First-principles data

## tetragonal MgLu2Ge2 (space group P4/mbm), valence-band holes
r²SCAN+SOC results
remark: The undoped crystal's own electrons and holes change the coefficient by 10 μV/K or more up to 10²¹ per cm³ at 300 K, up to 10²¹ at 600 K and up to 10²¹ at 900 K, and the second set's often at heavier doping and lower temperature too. Those values hang on the overlap, and on giving electrons and holes the same relaxation time. r2SCAN can close a real gap. HSE06 gives these bands no gap
Seebeck coefficient α for a doping density of 1e+18/cm³ at 300 K: 3 μV/K
Seebeck coefficient α for a doping density of 1e+19/cm³ at 300 K: 3 μV/K
Seebeck coefficient α for a doping density of 1e+20/cm³ at 300 K: 3 μV/K
Seebeck coefficient α for a doping density of 1e+21/cm³ at 300 K: 2 μV/K

## barium tetragermanate-type BaSi4O9 (space group P321), valence-band holes
HSE06+SOC results
Seebeck coefficient α for a doping density of 1e+18/cm³ at 300 K: 649 μV/K
Seebeck coefficient α for a doping density of 1e+19/cm³ at 300 K: 451 μV/K
Seebeck coefficient α for a doping density of 1e+20/cm³ at 300 K: 258 μV/K
Seebeck coefficient α for a doping density of 1e+21/cm³ at 300 K: 95 μV/K

## monoclinic ordered HgGeAs0.5P1.5 (space group C2), valence-band holes
HSE06+SOC results
Seebeck coefficient α for a doping density of 1e+18/cm³ at 300 K: 330 μV/K
Seebeck coefficient α for a doping density of 1e+19/cm³ at 300 K: 176 μV/K
Seebeck coefficient α for a doping density of 1e+20/cm³ at 300 K: 91 μV/K
Seebeck coefficient α for a doping density of 1e+21/cm³ at 300 K: 38 μV/K

## SrB2S4 (space group P21/c), holes
HSE06+SOC results
Seebeck coefficient α for a doping density of 1e+18/cm³ at 300 K: 643 μV/K
Seebeck coefficient α for a doping density of 1e+19/cm³ at 300 K: 446 μV/K
Seebeck coefficient α for a doping density of 1e+20/cm³ at 300 K: 255 μV/K
Seebeck coefficient α for a doping density of 1e+21/cm³ at 300 K: 72 μV/K

## YBiO4 (space group C2/c), electrons
r²SCAN+SOC results
Seebeck coefficient α for a doping density of 1e+18/cm³ at 300 K: -368 μV/K
Seebeck coefficient α for a doping density of 1e+19/cm³ at 300 K: -182 μV/K
Seebeck coefficient α for a doping density of 1e+20/cm³ at 300 K: -56 μV/K

## monoclinic ScCuSrSe3 (space group P21/m), electrons as charge carriers
HSE06+SOC results
Seebeck coefficient α for a doping density of 1e+18/cm³ at 300 K: -499 μV/K
Seebeck coefficient α for a doping density of 1e+19/cm³ at 300 K: -300 μV/K
Seebeck coefficient α for a doping density of 1e+20/cm³ at 300 K: -108 μV/K
Seebeck coefficient α for a doping density of 1e+21/cm³ at 300 K: -14 μV/K

## BaSr(SeO4)2 (space group R-3), electrons
HSE06+SOC results
Seebeck coefficient α for a doping density of 1e+18/cm³ at 300 K: -408 μV/K
Seebeck coefficient α for a doping density of 1e+19/cm³ at 300 K: -217 μV/K
Seebeck coefficient α for a doping density of 1e+20/cm³ at 300 K: -71 μV/K

## tetragonal BiNd2N (space group P4/nmm), valence-band holes
r²SCAN+SOC results
remark: The undoped crystal's own electrons and holes change the coefficient by 10 μV/K or more up to 10²⁰ per cm³ at 300 K, up to 10²¹ at 600 K and up to 10²¹ at 900 K, and the second set's often at heavier doping and lower temperature too. Those values, of which some even have their sign reversed, hang on the overlap, and on giving electrons and holes the same relaxation time. r2SCAN can close a real gap. In the DFT code and without spin-orbit coupling, HSE06 gives these bands no gap
Seebeck coefficient α for a doping density of 1e+18/cm³ at 300 K: 10 μV/K
Seebeck coefficient α for a doping density of 1e+19/cm³ at 300 K: 10 μV/K
Seebeck coefficient α for a doping density of 1e+20/cm³ at 300 K: 12 μV/K
Seebeck coefficient α for a doping density of 1e+21/cm³ at 300 K: 25 μV/K

## orthorhombic Ir2TaScSb2 (space group Pmn21), valence-band holes
r²SCAN+SOC results
remark: The undoped crystal's own electrons and holes change the coefficient by 10 μV/K or more up to 10¹⁹ per cm³ at 900 K, and the second set's often at heavier doping and lower temperature too. Those values hang on the gap, and on giving electrons and holes the same relaxation time. HSE06 gives these bands a gap of 1.12 eV
Seebeck coefficient α for a doping density of 1e+18/cm³ at 300 K: 492 μV/K
Seebeck coefficient α for a doping density of 1e+19/cm³ at 300 K: 298 μV/K
Seebeck coefficient α for a doping density of 1e+20/cm³ at 300 K: 122 μV/K
Seebeck coefficient α for a doping density of 1e+21/cm³ at 300 K: 28 μV/K

## triclinic NaLa(SO4)2 (sodium lanthanum sulfate) (space group P-1), electrons as charge carriers
HSE06+SOC results
remark: The electrons are so heavy that they may hop rather than move in bands, which the calculation assumes
Seebeck coefficient α for a doping density of 1e+18/cm³ at 300 K: -753 μV/K
Seebeck coefficient α for a doping density of 1e+19/cm³ at 300 K: -555 μV/K
Seebeck coefficient α for a doping density of 1e+20/cm³ at 300 K: -356 μV/K

## orthorhombic Ba(H2PO2)2 (barium hypophosphite) (space group Ccce), valence-band holes
r²SCAN+SOC results
Seebeck coefficient α for a doping density of 1e+18/cm³ at 300 K: 614 μV/K
Seebeck coefficient α for a doping density of 1e+19/cm³ at 300 K: 416 μV/K
Seebeck coefficient α for a doping density of 1e+20/cm³ at 300 K: 221 μV/K
Seebeck coefficient α for a doping density of 1e+21/cm³ at 300 K: 62 μV/K

## triclinic CuC3N3H4Br (space group P-1), valence-band holes
HSE06+SOC results
remark: The holes are so heavy that they may hop rather than move in bands, which the calculation assumes
Seebeck coefficient α for a doping density of 1e+18/cm³ at 300 K: 730 μV/K
Seebeck coefficient α for a doping density of 1e+19/cm³ at 300 K: 532 μV/K
Seebeck coefficient α for a doping density of 1e+20/cm³ at 300 K: 333 μV/K
Seebeck coefficient α for a doping density of 1e+21/cm³ at 300 K: 131 μV/K

## monoclinic Sr2P2Se6 (space group P21/c), electrons as charge carriers
r²SCAN+SOC results
Seebeck coefficient α for a doping density of 1e+18/cm³ at 300 K: -622 μV/K
Seebeck coefficient α for a doping density of 1e+19/cm³ at 300 K: -424 μV/K
Seebeck coefficient α for a doping density of 1e+20/cm³ at 300 K: -231 μV/K
Seebeck coefficient α for a doping density of 1e+21/cm³ at 300 K: -79 μV/K

## orthorhombic AlPSe2S2 (space group P222), electrons as charge carriers
HSE06+SOC results
Seebeck coefficient α for a doping density of 1e+18/cm³ at 300 K: -538 μV/K
Seebeck coefficient α for a doping density of 1e+19/cm³ at 300 K: -343 μV/K
Seebeck coefficient α for a doping density of 1e+20/cm³ at 300 K: -170 μV/K
Seebeck coefficient α for a doping density of 1e+21/cm³ at 300 K: -58 μV/K

## LiSr2ReO6 (space group I4/m), holes
HSE06+SOC results
Seebeck coefficient α for a doping density of 1e+18/cm³ at 300 K: 770 μV/K
Seebeck coefficient α for a doping density of 1e+19/cm³ at 300 K: 571 μV/K
Seebeck coefficient α for a doping density of 1e+20/cm³ at 300 K: 373 μV/K
Seebeck coefficient α for a doping density of 1e+21/cm³ at 300 K: 179 μV/K

## tetragonal ordered Cd0.5Zn0.5Se (space group P-4m2), electrons as charge carriers
r²SCAN+SOC results
Seebeck coefficient α for a doping density of 1e+18/cm³ at 300 K: -219 μV/K
Seebeck coefficient α for a doping density of 1e+19/cm³ at 300 K: -75 μV/K